Calculated properties

Q: What does DFT-r2SCAN give for V2CuGa in Ama2?
A: The atomic volume is 13.3 Å^3/atom.

Task: estimate the DFT-HSE06 result for NdTeF in P4/nmm (remark: 4f levels left out).
Answer: calculated band gap 1.13 eV

Task: estimate the r2SCAN+rVV10 result for Ac2PuTe3 in Immm.
Answer: D(E<sub>F</sub>) with spin-orbit interaction 0.73 per eV per atom

Q: What does MS1 give for Sb substituting for As in Rh2Ni2AsP in P4mm (1 in 4) (remark: doubtful: it includes the strain energy of another functional's geometry)?
A: The energy of substitution is 0.71 eV.

Task: estimate the DFT-HSE06 result for a Sn<sub>Ga</sub>-Sc<sub>Ga</sub> pair in GaN (gallium nitride).
Answer: association energy (positive means attraction) for Sc<sub>Ga</sub><sup>×</sup> + Sn<sub>Ga</sub><sup>•</sup> ⇌ (Sc<sub>Ga</sub>–Sn<sub>Ga</sub>)<sup>•</sup> 0.00 eV

Task: estimate the DFT-r2SCAN result for Ga<sub>7</sub>P<sub>2</sub>N<sub>2</sub>Sb<sub>3</sub> in R3m.
Answer: lowest q = 0 optical phonon frequency ν<sub>opt</sub> (minus sign if imaginary) 28.37 cm-1

Q: What does r2SCAN+rVV10 give for BeSO<sub>4</sub>·4H<sub>2</sub>O in I-4c2?
A: The EFG V<sub>zz</sub> (Be) is 0.057 ×10²¹ V/m², the EFG asymmetry parameter η at the Be site is 0.00, the modulus of the beryllium nuclear quadrupole coupling e²Qq/h is 0.073 MHz, the highest-frequency Be NQR line is 0.037 MHz, the EFG V<sub>zz</sub> (S) is -0.021 ×10²¹ V/m² and the EFG asymmetry parameter η at the S site is 0.00.

Task: estimate the r2SCAN+rVV10 result for Ag<sub>2</sub>ZnBr<sub>4</sub> (silver zinc bromide) in I-42m.
Answer: n(Ag 4d) per atom summed over filled states 9.9, centroid of the occupied Ag 4d PDOS (E<sub>VBM</sub> = 0) -2.13 eV, n(Zn 3d) per atom summed over filled states 10, centroid of the occupied Zn 3d PDOS (E<sub>VBM</sub> = 0) -6.26 eV, n(Br 4p) per atom summed over filled states 5.6 and centroid of the occupied Br 4p PDOS (E<sub>VBM</sub> = 0) -2.49 eV

Task: estimate the DFT-r2SCAN result for Na<sub>2</sub>PdO<sub>3</sub> (sodium palladium oxide) in C2/m (absolute temperature 300 K).
Answer: κ<sub>ph</sub> ∥ a 15 W/(m K), κ<sub>L</sub> along b 12 W/(m K) and lattice thermal conductivity along the c axis 7.5 W/(m K)

Q: What does DFT-r2SCAN give for intermetallic La<sub>5</sub>Ru<sub>2</sub>Pt in I4/mcm?
A: The Fermi-level density of states is 0.68 per eV per atom.

Q: What does DFT-r2SCAN give for HgPbSe in P3m1?
A: The lowest q = 0 optical phonon frequency ν<sub>opt</sub> (minus sign if imaginary) is 45.80 cm-1.

Q: What does DFT-r2SCAN give for CrPd6Au5 in P2/m?
A: The average QTAIM charge of Cr is 1.05 e, the average QTAIM charge of Pd is -0.04 e and the average QTAIM charge of Au is -0.16 e.

Q: What does r2SCAN+rVV10 give for Rb<sub>2</sub>LiScCl<sub>6</sub> (rubidium lithium scandium chloride) in Fm-3m?
A: The electron effective mass m* is 3.40 m0.

Q: What does DFT-HSE06 give for LuCmSe<sub>3</sub> in Cmcm?
A: The calculated band gap is 1.16 eV.

Q: What does r2SCAN+rVV10 give for CuMg<sub>2</sub>Cl<sub>6</sub> (copper magnesium chloride) in C2/m?
A: The net spin moment is 0.00 Bohr magnetons per atom.

Task: estimate the DFT-r2SCAN result for intermetallic Pd<sub>5</sub>CuAu<sub>6</sub> in Cmmm.
Answer: average interband contribution to Im(ε) in the 800–2500 nm range 34